First-principles data

At the r2SCAN+rVV10 level, PdHg2 (P4/mmm) shows a volume of the conventional unit cell (Z = 1) of 65.22 Å³.
At the PBEsol level, Sc2Fe2CoAl (C2/m) shows a volume of the conventional unit cell of 169.9 Å³ and a number of formula units Z of 2.
According to HSEsol, rock-salt ThC (Fm-3m) has a volume of the conventional unit cell (8 atoms) of 150.6 Å³.
According to r2SCAN, triplite LiCu(SO4)F has a volume of the conventional unit cell of 700.2 Å³ and a number of atoms in the cell of 64.
According to SG4, HfZrTiPd2Ni2As4 (Pm) has a volume of the conventional unit cell (Z = 1) of 177.1 Å³.
At the r2SCAN level, Zr2N2O (I4/mmm) shows a volume of the conventional unit cell of 178.0 Å³ and a number of formula units Z of 2.
According to MACE-MPA-0 (machine-learned potential), ordered Ba2Al0.5Ga1.5O5 (Fmm2) has a volume of the conventional unit cell (72 atoms) of 1129 Å³.
According to r2SCAN+rVV10+SOC, Hg2GeSiAs4 (I-4) has a volume of the conventional unit cell of 387.8 Å³ and a number of formula units Z of 2.